Calculations on the scandium iron cobalt oxide Sc2FeCoO6 (space group R3, rhombohedral) with r²SCAN (remark: doubtful) yield a unit cell volume (hexagonal axes) of 324.5 Å³, a number of atoms in the cell of 30 and a volume per atom of 10.82 Å³.
Calculations on MoRhPt2Al4 intermetallic (space group P4mm, tetragonal) with r²SCAN yield a unit cell volume of 113.9 Å³, a number of formula units Z of 1 and a volume per atom of 14.23 Å³.
Calculations on Ta8Pd (space group I4/mmm) with EAM (force field) yield a cell volume of 323.0 Å³, a number of atoms in the cell of 18 and a volume per atom of 17.94 Å³.
With rev-vdW-DF2, we obtain for HfZrSe2Te2 (space group Cm) a unit cell volume of 332.0 Å³ and a number of formula units Z of 2.
Calculations on Ag2CdSiSe4 (space group I-42m, tetragonal) with LDA yield a unit cell volume (Z = 2) of 385.7 Å³.
Calculations on the lanthanum silver technetium oxide LaAgTc2O6 (space group Pmma, orthorhombic) with r²SCAN yield a conventional cell volume (20 atoms) of 242.6 Å³.
Calculations on GeScGaTe4 (space group I-4, tetragonal) with vdW-DF-cx yield a volume of the conventional unit cell of 481.3 Å³ and a number of atoms in the cell of 14.
With r²SCAN, we obtain for Co2Pt (space group Immm) a volume of the unit cell (6 atoms) of 75.12 Å³.
With r²SCAN+U, we obtain for the vanadium molybdenum oxide V3MoO6 (space group R3, rhombohedral) a unit-cell volume (hexagonal axes, 30 atoms) of 318.0 Å³ and a volume per atom of 10.60 Å³.
With GGA-PBEsol, we obtain for SiC (carborundum) (space group Cm, monoclinic) a volume of the conventional unit cell (16 atoms) of 173.1 Å³.
With r²SCAN, we obtain for the lithium manganese arsenide LiMnAs (space group P4/nmm, tetragonal) a volume of the conventional unit cell of 108.9 Å³ and a number of formula units Z of 2.
Calculations on LiGaSe2 (lithium gallium diselenide) (space group Pmc21, orthorhombic) with r²SCAN+rVV10 yield a conventional cell volume of 183.4 Å³ and a number of formula units Z of 2.
With TPSS, we obtain for rock-salt HfN (space group Fm-3m) a volume of the unit cell of 92.74 Å³ and a number of atoms in the cell of 8.
Calculations on the magnesium mercury oxide MgHg2O3 (space group Pmm2, orthorhombic) with SevenNet-l3i5 (machine-learned potential) yield a cell volume (12 atoms) of 195.0 Å³ and a volume per atom of 16.25 Å³.
With r²SCAN, we obtain for ScAgZn4 intermetallic (space group P6/mmm, hexagonal) a volume of the unit cell of 96.30 Å³, a number of formula units Z of 1 and a volume per atom of 16.05 Å³.
With SevenNet-l3i5+D3(BJ) (machine-learned potential), we obtain for AgBiSCl2 (space group Cmcm) a volume of the unit cell (Z = 4) of 471.0 Å³.